| formula | symmetry | system | functional | result | measured |
|---|---|---|---|---|---|
| delta′-NbN | P63/mmc, no. 194 | - | PBEsol | elastic Debye temperature θ_D 750.5 K | NbN (phase not stated): Debye temperature 309 K |
| FeS | R32, no. 155 | double counting: following, kelvin: 600 | PBEsol+DMFT at 600 K, paramagnetic | paramagnetic bandgap E_g calculated with DMFT 0.0 eV; largest long-lived local moment along one axis in paramagnetic DMFT 3.5 μB; maximum instantaneous local moment along a single axis (DMFT) 3.61 μB | FeS (phase not stated): band gap 0.1 eV |